Simulation summary

CaPdBN (space group P4/nmm), +3% biaxial strain in the (110) plane | DFT-PBEsol | average in-plane stress (tensile positive) 8.100 GPa
Al4CO4 (aluminum tetraoxycarbide) (space group Cmc2_1), (001) in-plane biaxial strain of +2% | DFT-r2SCAN | average in-plane stress (tensile positive) 5.036 GPa
Ga2InBSb3P (space group Cm), (010) in-plane biaxial strain of +2% | DFT-r2SCAN | average in-plane stress (tensile positive) 2.160 GPa